## ScAg5 (space group C2/m), spin-orbit: if heavy
r2SCAN results
logarithmic mean energy of the phonons that couple: 10.7 meV
product of λ and the phonons' mean square energy in r2SCAN, with any correction for spin-orbit coupling: 45 meV²

## La₂Pt₂Bi (space group P4/mbm, no. 127)
r²SCAN+rVV10 results
remark: metallic, and in good metals electrons carry most of the heat
bulk over shear modulus: 3.29
longitudinal sound speed: 3.33 km/s
transverse sound speed: 1.55 km/s
mean sound speed: 1.74 km/s
Debye temperature: 177 K
minimum lattice thermal conductivity: 0.42 W/(m K)

## C₁₁H₁₆ClNO₂ (space group P1̄, no. 2)
r²SCAN+rVV10 results
quadrupole coupling size (Cl): 5.77 MHz
highest NQR line (Cl): 2.92 MHz

## Tl₃CO₃F (space group P6₃/m, no. 176)
PBEsol results
mean electron mass: 0.82 m_e

## Mn₃Ti₅O₁₆ (space group Cm, no. 8)
HSE06 results
calculated least direct gap: 3.53 eV

## Ba3Pd8In (space group R3m)
r2SCAN results
unscreened plasma energy of free electrons: 2.57 eV
least unscreened plasma energy over polarisations: 2.37 eV
lowest plasmon: 8.73 eV
plasmonic quality −ε1/ε2 at 633 nm: 0.01
sunlight absorbed by an opaque piece: 47 %
daylight through a 10 nm film: 25 %

## HfV₂B₆ (space group P6/mmm, no. 191), (101̄0) slab, 4.6 Å film
mBEEF results
remark: doubtful: it includes the strain energy of another functional's geometry
surface energy: 3.69 J/m2

## TlBiHf₂(BO₃)₄ (space group P1̄, no. 2)
HSE06 results
calculated least direct gap: 4.53 eV
calculated band gap with spin-orbit coupling: 3.32 eV

## LaNi₄In (space group Cmmm, no. 65)
r2SCAN results
field gradient Vzz (La): 5.84 ×10²¹ V/m²
field gradient's asymmetry (La): 0.23
quadrupole coupling size (La): 29.1 MHz
highest NQR line (La): 6.20 MHz
field gradient Vzz (In): -12.4 ×10²¹ V/m²
field gradient's asymmetry (In): 0.14

## BaAu3Ge (space group P4/nmm)
r2SCAN results
bulk modulus: 73 GPa

## ordered Ga₀.₈₇₅Al₀.₁₂₅N (space group R3m, no. 160)
r²SCANh results
calculated smallest direct gap: 3.069 eV

## UCoAl4 (space group P-62m)
r2SCAN results
largest spin moment within a sphere: 2.04 μB

## manganese (space group I4̄3m, no. 217)
r2SCAN results
unscreened plasma energy of free electrons: 1.29 eV
lowest plasmon: 12.78 eV
plasmonic quality −ε1/ε2 at 633 nm: 0.00
sunlight absorbed by an opaque piece: 44 %
daylight through a 10 nm film: 27 %
mean interband ε2 from 800 to 2500 nm: 43

## BaMg₂O₃ (space group Immm, no. 71), at 2 GPa
PBEsol results
lowest optical phonon at the zone centre (negative if imaginary): 112.8 cm⁻¹
mean lattice thermal conductivity at 300 K: 10.24 W/(m K)
mean lattice thermal conductivity at 300 K with a single isotope of each element: 10.45 W/(m K)

## Mn₂Ni₂H (space group Cmce, no. 64)
r2SCAN results
largest atomic moment: 3.37 μB
magnetisation: 0.00 T
size of the spin polarisation at Fermi level: 0.00 %
lead of parallel spins over the best other order: -8 meV per magnetic atom

## BiAs₃Se₆ (space group P2₁/m, no. 11)
r²SCAN+rVV10 results
highest phonon frequency: 260 cm-1
highest longitudinal phonon frequency at gamma: 259 cm-1
mean phonon frequency: 124 cm-1
Debye temperature of the mean phonon frequency: 237 K
widest phonon gap: 0 cm-1
zero point energy: 23.0 meV/atom

## Sr₃Pd₆PtB₂ (space group R3̄m, no. 166)
r2SCAN results
interband ε2 (0.5 eV): 58
interband ε2 (0.75 eV): 50
interband ε2 (1 eV): 30
interband ε2 (1.25 eV): 33
interband ε2 (1.5 eV): 21
interband ε2 (2 eV): 15

## amorphous Ge35Ga7Se58
r²SCAN+rVV10 results
remark: a learned potential made the glass; this method failed its lab check; its conductivities tend to be low
Allen-Feldman thermal conductivity at 300 K: 0.185 W/(m K)
thermal diffusivity at 300 K: 0.131 mm²/s

## hexagonal NbN (101̄0)/trigonal La₂O₂Se (011̄1) stack
r²SCAN+rVV10 results
remark: this method failed a lab check: work of separation
work of separation: 0.74 J/m²

## bulk Janus 2H-molybdenum sulfide selenide
r²SCAN + SOC results
remark: The undoped crystal's own electrons and holes change the coefficient by 10 μV/K or more up to 10¹⁸ per cm³ at 900 K, and the second set's often at heavier doping and lower temperature too. Those values hang on the gap, and on giving electrons and holes the same relaxation time. r2SCAN usually makes a gap too narrow. HSE06 gives these bands a gap of 1.35 eV
undoped conductivity over relaxation time (600 K): 0.00098 ×10¹⁸ per Ω m s
undoped conductivity over relaxation time (900 K): 0.038 ×10¹⁸ per Ω m s

## SrCaCu₂O₄ (space group I4/mmm, no. 139)
r2SCAN results
bulk modulus: 130 GPa

## CH4 (space group I-43m), at 2 GPa
rVV10 results
remark: doubtful: the pseudopotential, basis or grid may have caused an error
lowest optical phonon at the zone centre (negative if imaginary): 242.2 cm⁻¹

## Cs₅FeO₄ (space group P2₁/c, no. 14)
HSE06 results
calculated least direct gap: 2.69 eV

## Sc₃Ni₈Sn (space group R3m, no. 160)
r2SCAN results
remark: metallic, and in good metals electrons carry most of the heat
bulk over shear modulus: 2.50
longitudinal sound speed: 5.72 km/s
transverse sound speed: 2.92 km/s
mean sound speed: 3.27 km/s
Debye temperature: 410 K
minimum lattice thermal conductivity: 1.1 W/(m K)